HSE06 hybrid DFT gives LiURuO$_{6}$ (space group P$\bar{3}$1c) a computed direct band gap of 2.44 eV.

r2SCAN meta-GGA predicts that CaCoMnGe$_{2}$ (space group I$\bar{4}$m2) (remark: doubtful; without LO-TO splitting) has a maximum zone-center phonon frequency (no LO-TO splitting) of 261 cm-1.

LAK predicts that W$_{5}$B$_{21}$ (space group P6$_{3}$/m) (remark: in the model cell's axes, which needn't be the real crystal's) has an elastic tensor component C$_{11}$ of 644 GPa, an elastic tensor component C$_{12}$ of 103 GPa, an elastic tensor component C$_{13}$ of 140 GPa, an elastic tensor component C$_{33}$ of 548 GPa, an elastic tensor component C$_{44}$ of 269 GPa and an elastic tensor component C$_{66}$ of 271 GPa.

r2SCAN meta-GGA gives ScMgPt$_{6}$ (space group P4/mmm) a B$_{0}$ of 211 GPa.